{"formula": "Ba₂Ag₄GaSn₃", "sg": "P4̄m2, No. 115", "xc": "r²SCAN", "remark": "metallic, and in good metals electrons carry most of the heat", "ratio of bulk to shear moduli (K/G)": 2.61, "v_l [km s⁻¹]": 3.38, "transverse elastic wave velocity v_t [km s⁻¹]": 1.70, "average sound velocity [km s⁻¹]": 1.91, "Debye temperature θ_D [K]": 192, "minimum phonon thermal conductivity [W/m·K]": 0.43}
{"formula": "amorphous Hf47Si39Al14 oxide", "xc": "r2SCAN with HSE06's shift", "remark": "a learned potential made the glass", "calculated E_Tauc [eV]": 6.009, "optical constant n at 633 nm": 1.790}
{"formula": "Tl₂InCl₃", "sg": "Cmcm, No. 63", "xc": "r2SCAN+rVV10", "E_above_hull [meV per atom]": 48, "cohesion energy [eV/atom]": 2.99, "crystallographic density D_x [g/cm^3]": 5.74, "DFT+SOC formation energy [eV/atom]": -1.051}
{"formula": "Np(P₂S₆)₂", "sg": "I4₁/a, No. 88", "xc": "r2SCAN and PBEsol+U", "highest longitudinal-optic (LO) polar mode frequency [cm-1]": 626}
{"formula": "Sr₅Al₉(011̄2) surface", "sg": "R3̄m, No. 166", "case": "top layer Sr, then Al and Sr", "xc": "r²SCAN", "surface energy [J/m²]": 0.79}
{"formula": "ScZrTi", "sg": "P-6m2", "xc": "r²SCAN", "per-atom electron population of the occupied Sc(3d) states": 2.0, "centroid of the occupied Sc 3d PDOS (E_F = 0) [eV]": -1.05, "per-atom electron population of the occupied Zr(4d) states": 3.1, "centroid of the occupied Zr 4d PDOS (E_F = 0) [eV]": -1.26, "per-atom electron population of the occupied Ti(3d) states": 2.9, "centroid of the occupied Ti 3d PDOS (E_F = 0) [eV]": -0.88}
{"formula": "Sr3Ga3TaSi2O14", "sg": "P321", "xc": "RPBE", "static dielectric constant ε_0": 15.6, "measured": "static permittivity 13.1 (Ca3Ga2Ge4O14 type, single crystal, in the basal plane)"}
{"formula": "ScHfZr₂", "sg": "P4/mmm, No. 123", "xc": "GGA-PBEsol", "lowest zone-center optical phonon frequency (negative if imaginary) [cm-1]": 111.3, "phonon-induced electrical resistivity parallel to the basal plane at room temperature [micro-ohm cm]": 44.56, "300 K lattice-scattering resistivity along c [micro-ohm cm]": 50.18, "total EPC strength λ": 1.167, "mean free path of electrons at room temperature [nm]": 2.026}
{"formula": "Tl₂HSBr", "sg": "P2₁/m, No. 11", "xc": "r²SCAN", "directionally averaged hole effective mass (harmonic mean) [m_e]": 0.821}
{"formula": "Ti3RuS6", "sg": "R-3", "xc": "r²SCAN", "shear modulus [GPa]": 66.1, "elastic modulus [GPa]": 161, "ν": 0.22, "crystallographic density D_x [g/cm^3]": 4.25, "hydrostatic bulk modulus [GPa]": 94.7, "universal anisotropy": 0.15}
{"formula": "LaVO₄(001) grown on RuSb₂(010)", "xc": "r2SCAN+rVV10 with HSE06 band edges", "barrier height for holes going from LaVO₄ to RuSb₂ [eV]": -3.51, "barrier height for electrons going from RuSb₂ to LaVO₄ [eV]": 1.09}
{"formula": "LiAlP2S6", "sg": "C2/c", "case": "holes", "xc": "r2SCAN + spin-orbit coupling", "thermopower at 900 K for a doping level of 1e+18 cm⁻³ [uV/K]": 773, "thermopower at 900 K for a doping level of 1e+19 cm⁻³ [uV/K]": 574, "thermopower at 900 K for a doping level of 1e+20 cm⁻³ [uV/K]": 376, "thermopower at 900 K for a doping level of 1e+21 cm⁻³ [uV/K]": 184}
{"formula": "C₁₆H₁₀O₄", "sg": "P2₁/c, No. 14", "xc": "r2SCAN+rVV10", "E_above_hull [meV per atom]": 326, "cohesion energy [eV/atom]": 5.39, "crystallographic density D_x [g/cm^3]": 1.53}
{"formula": "thallous oxide", "sg": "R3̄m, No. 166", "xc": "r2SCAN+rVV10 shifted to the HSE06 gap", "long-wavelength index of refraction": 3.48, "ε_∞": 12.1, "real refractive index (589 nm)": 2.90, "static electronic birefringence": 0.194, "birefringence Δn at 589 nm": 0.058, "direct absorption edge (α = 1 μm⁻¹) [eV]": 1.13}
{"formula": "C₈H₁₃I₂NO", "sg": "P2₁, No. 4", "xc": "r2SCAN+rVV10", "electron effective mass along [100] [m_e]": 3.1, "b-axis electron effective mass [m_e]": 4.5}
{"formula": "stannite CuZn₂InS₄", "case": "v_{In}", "xc": "r2SCAN with HSE06 band edges", "ZPL for capture of a valence-band hole (initial charge state -2) [eV]": 1.25, "Franck–Condon relaxation energy on hole trapping by the -2 charge state [eV]": 0.10, "peak photon energy emitted if hole capture by the -2 charge state is radiative [eV]": 1.15, "luminescence band width at room temperature for capture of a hole by the defect with charge -2 [eV]": 0.17}